compound; symmetry; system; functional; average phonon linewidth-to-frequency ratio at 300 K from the Boltzmann transport equation with a machine-learned interatomic potential [%]
Cs2K3TlO4; Pmc21; temperature: 300; Boltzmann equation in PET-MAD, on a structure that the potential relaxed and DFT didn't; 9.6
LiRhO2; Fd-3m; temperature: 300; Boltzmann equation in PET-MAD, on a structure that the potential relaxed and DFT didn't; 10.4